Calculated properties

Calculations on Zn2Ge2AsP3 (C2, No. 5) with DFT (r2SCAN) yield a square root of the a-axis mean-square displacement of Zn at 298 K of 0.097 Å, a u_rms(Zn) along b at 298 K of 0.097 Å, a √⟨u_c²⟩ of Zn at 298 K of 0.096 Å, a square root of the a-axis mean-square displacement of Ge at 298 K of 0.079 Å, a u_rms(Ge) along b at 298 K of 0.082 Å and a √⟨u_c²⟩ of Ge at 298 K of 0.082 Å. Calculations on Hf4Ru3Cu (Pmmm) with DFT (r2SCAN) yield a C44 of 42.8 GPa, a C55 of 78.9 GPa and a C66 of 79.9 GPa. With r2SCAN+U, we obtain for Ca3Ni3PdO8 (R-3m) a splitting between the top valence band and the next same-spin band of 0.00 eV. With r2SCAN+rVV10, we obtain for 2H-MoSe2 (P63/mmc) an electron mass m* in the basal (ab) plane of 0.77 m_e and an electron effective mass along c of 0.59 m_e. Experimentally, MoSe2 (P63/mmc) has an electron mass of 0.8 m_e (monolayer). With DFT (r2SCAN), we obtain for the rubidium radium bismuth oxide RbRa2BiO5 (Immm, No. 71) a main component V_zz of the EFG tensor at Bi of 32.3 ×10²¹ V/m², a Bi quadrupolar asymmetry parameter η_Q of 0.47, a Bi quadrupolar coupling magnitude of 330 MHz and a highest Bi NQR frequency of 54.0 MHz. With hybrid DFT (HSE06), we obtain for C10H12N2O (P-1) a calculated lowest direct bandgap of 3.78 eV and a calculated band gap with SOC of 3.64 eV. With r2SCAN+rVV10, we obtain for Ba3Fe3Se7 (P63mc) a magnetic moment per atom of 0.00 μB/atom. Calculations on the sodium titanium vanadium sulfide NaTiVS4 (Cm, No. 8) with DFT (r2SCAN) yield a mean Bader effective charge Q_B of Na of 0.87 e, a mean Bader effective charge Q_B of Ti of 1.87 e, a mean Bader effective charge Q_B of V of 1.55 e and a mean Bader effective charge Q_B of S of -1.07 e. With DFT (r2SCAN), we obtain for a Ge-for-Sb substitution in zirconium ruthenium antimonide Zr5RuSb3 (P63/mcm, No. 193) (on 1 of 12 sublattice sites) a substitution energy E_sub of -0.10 eV. With DFT (r2SCAN), we obtain for PdGeTe (P213, No. 198) a shear modulus of elasticity of 42.5 GPa, an elastic modulus (E) of 111 GPa, a Poisson's ratio of 0.31, a mass density of 8.04 g/cm^3, a bulk modulus under hydrostatic loading of 96.1 GPa and an A^U of 0.54. Calculations on a (0001) slab of sodium calcium bromide NaCaBr3 (R-3, No. 148) with r2SCAN+rVV10 yield a CBM depth below vacuum (semi-local functional) of 3.28 eV and a surface ionisation energy I at the semilocal level of 8.60 eV. Calculations on the sodium nickel bromide Na2NiBr4 (Cmmm, No. 65) with hybrid DFT (HSE06) yield a calculated lowest direct bandgap of 3.78 eV.